Calculated properties

HSE06 hybrid DFT gives GaAl2As3 (I-4m2, no. 119) (-1.2% biaxial strain in the (110) plane) a calculated band gap of 1.97 eV.

r2SCAN meta-GGA gives the 193Ir Mössbauer parameters of Hf2Ir5GaB2 (P4/mbm, no. 127) a mean isomer shift against Ir metal of -0.09 mm/s.

r2SCANh predicts that ZrWO5 (P-1, no. 2) has a formation energy of -2.88 eV/atom.

r2SCAN+rVV10 gives SrAgSb (P6_3/mmc, no. 194) a bulk modulus of 50 GPa.